Calculated properties

CeAuCd intermetallic (space group P-62m) / DFT (r2SCAN) / fractional change in magnetic moment per fractional change in volume 0.83 / K 72.7 GPa